Calculated properties

| formula | method | cell volume [Å³] | number of atoms in the cell |
|---|---|---|---|
| InSb-I | CHGNet 0.3.0 (machine-learned potential) | 293.3 | 8 |